Sr2Nb2O7 [C2/m], electrons by HSE06 + SOC => Seebeck coefficient at 300 K (doping 1e+18 per cm³) -735 μV/K, Seebeck coefficient at 300 K (doping 1e+19 per cm³) -537 μV/K, Seebeck coefficient at 300 K (doping 1e+20 per cm³) -338 μV/K, Seebeck coefficient at 300 K (doping 1e+21 per cm³) -135 μV/K
K3Y(BO3)2 [Pnnm, no. 58], p-type carriers by HSE06 + SOC => Seebeck coefficient at 300 K (doping 1e+18 per cm³) 608 μV/K, Seebeck coefficient at 300 K (doping 1e+19 per cm³) 410 μV/K, Seebeck coefficient at 300 K (doping 1e+20 per cm³) 219 μV/K, Seebeck coefficient at 300 K (doping 1e+21 per cm³) 74 μV/K
Zn3Al2Te6 [R3, no. 146], CB electrons by r²SCAN + SOC => Seebeck coefficient at 300 K (doping 1e+18 per cm³) -626 μV/K, Seebeck coefficient at 300 K (doping 1e+19 per cm³) -430 μV/K, Seebeck coefficient at 300 K (doping 1e+20 per cm³) -243 μV/K, Seebeck coefficient at 300 K (doping 1e+21 per cm³) -81 μV/K
BaSiTe3 [P-1, no. 2], CB electrons by HSE06 + SOC => Seebeck coefficient at 300 K (doping 1e+18 per cm³) -594 μV/K, Seebeck coefficient at 300 K (doping 1e+19 per cm³) -397 μV/K, Seebeck coefficient at 300 K (doping 1e+20 per cm³) -210 μV/K, Seebeck coefficient at 300 K (doping 1e+21 per cm³) -53 μV/K
Ge5Se4S [C2/m], electrons by HSE06 + SOC => Seebeck coefficient at 300 K (doping 1e+18 per cm³) -322 μV/K, Seebeck coefficient at 300 K (doping 1e+19 per cm³) -191 μV/K, Seebeck coefficient at 300 K (doping 1e+20 per cm³) -85 μV/K, Seebeck coefficient at 300 K (doping 1e+21 per cm³) -33 μV/K
Ca5MgSe6 [C2/m, no. 12], p-type carriers by HSE06 + SOC => Seebeck coefficient at 300 K (doping 1e+18 per cm³) 487 μV/K, Seebeck coefficient at 300 K (doping 1e+19 per cm³) 291 μV/K, Seebeck coefficient at 300 K (doping 1e+20 per cm³) 118 μV/K, Seebeck coefficient at 300 K (doping 1e+21 per cm³) 33 μV/K
SrSn2F6 [C2/c, no. 15], CB electrons by HSE06 + SOC => Seebeck coefficient at 300 K (doping 1e+18 per cm³) -610 μV/K, Seebeck coefficient at 300 K (doping 1e+19 per cm³) -413 μV/K, Seebeck coefficient at 300 K (doping 1e+20 per cm³) -222 μV/K, Seebeck coefficient at 300 K (doping 1e+21 per cm³) -71 μV/K
Li6MoN4 [P42/nmc, no. 137], p-type carriers by HSE06 + SOC => Seebeck coefficient at 300 K (doping 1e+18 per cm³) 593 μV/K, Seebeck coefficient at 300 K (doping 1e+19 per cm³) 396 μV/K, Seebeck coefficient at 300 K (doping 1e+20 per cm³) 210 μV/K, Seebeck coefficient at 300 K (doping 1e+21 per cm³) 96 μV/K
Cs3ZnH5 [I4/mcm, no. 140], CB electrons by r²SCAN + SOC => Seebeck coefficient at 300 K (doping 1e+18 per cm³) -572 μV/K, Seebeck coefficient at 300 K (doping 1e+19 per cm³) -375 μV/K, Seebeck coefficient at 300 K (doping 1e+20 per cm³) -187 μV/K, Seebeck coefficient at 300 K (doping 1e+21 per cm³) -51 μV/K
Lu2Zr2O7 [C2/m, no. 12], p-type carriers by r²SCAN + SOC => Seebeck coefficient at 300 K (doping 1e+18 per cm³) 686 μV/K, Seebeck coefficient at 300 K (doping 1e+19 per cm³) 488 μV/K, Seebeck coefficient at 300 K (doping 1e+20 per cm³) 296 μV/K, Seebeck coefficient at 300 K (doping 1e+21 per cm³) 135 μV/K
Bi3ScO7 [C2221, no. 20], p-type carriers by r²SCAN + SOC (remark: The undoped crystal's own electrons and holes change the coefficient by 10 μV/K or more up to 10²⁰ per cm³ at 300 K, up to 10²¹ at 600 K and up to 10²¹ at 900 K, and the second set's often at heavier doping and lower temperature too. Those values, of which some even have their sign reversed, hang on the overlap, and on giving electrons and holes the same relaxation time. r2SCAN can close a real gap. HSE06 gives these bands a gap of 0.12 eV) => Seebeck coefficient at 300 K (doping 1e+18 per cm³) -69 μV/K, Seebeck coefficient at 300 K (doping 1e+19 per cm³) -64 μV/K, Seebeck coefficient at 300 K (doping 1e+20 per cm³) 1 μV/K, Seebeck coefficient at 300 K (doping 1e+21 per cm³) 80 μV/K
KYP2O7 [Cmcm, no. 63], p-type carriers by r²SCAN + SOC => Seebeck coefficient at 300 K (doping 1e+18 per cm³) 680 μV/K, Seebeck coefficient at 300 K (doping 1e+19 per cm³) 482 μV/K, Seebeck coefficient at 300 K (doping 1e+20 per cm³) 291 μV/K, Seebeck coefficient at 300 K (doping 1e+21 per cm³) 142 μV/K
double perovskite LiBa2ReO6 [Fm-3m, no. 225], CB electrons by HSE06 + SOC => Seebeck coefficient at 300 K (doping 1e+18 per cm³) -603 μV/K, Seebeck coefficient at 300 K (doping 1e+19 per cm³) -406 μV/K, Seebeck coefficient at 300 K (doping 1e+20 per cm³) -215 μV/K, Seebeck coefficient at 300 K (doping 1e+21 per cm³) -71 μV/K
BiScO4 [Cmmm, no. 65], p-type carriers by HSE06 + SOC => Seebeck coefficient at 300 K (doping 1e+18 per cm³) 562 μV/K, Seebeck coefficient at 300 K (doping 1e+19 per cm³) 365 μV/K, Seebeck coefficient at 300 K (doping 1e+20 per cm³) 179 μV/K, Seebeck coefficient at 300 K (doping 1e+21 per cm³) 52 μV/K
half-Heusler TiRhSb, p-type carriers by r²SCAN + SOC (remark: The undoped crystal's own electrons and holes change the coefficient by 10 μV/K or more up to 10¹⁹ per cm³ at 900 K, and the second set's often at heavier doping and lower temperature too. Those values hang on the gap, and on giving electrons and holes the same relaxation time) => Seebeck coefficient at 300 K (doping 1e+18 per cm³) 590 μV/K, Seebeck coefficient at 300 K (doping 1e+19 per cm³) 394 μV/K, Seebeck coefficient at 300 K (doping 1e+20 per cm³) 209 μV/K, Seebeck coefficient at 300 K (doping 1e+21 per cm³) 79 μV/K
GaGeSb [P-3m1, no. 164], CB electrons by r²SCAN + SOC (remark: The undoped crystal's own electrons and holes change the coefficient by 10 μV/K or more up to 10²⁰ per cm³ at 300 K, up to 10²⁰ at 600 K and up to 10²⁰ at 900 K, and the second set's often at heavier doping and lower temperature too. Those values, of which some even have their sign reversed, hang on the overlap, and on giving electrons and holes the same relaxation time. r2SCAN can close a real gap) => Seebeck coefficient at 300 K (doping 1e+18 per cm³) 1 μV/K, Seebeck coefficient at 300 K (doping 1e+20 per cm³) -22 μV/K, Seebeck coefficient at 300 K (doping 1e+21 per cm³) -20 μV/K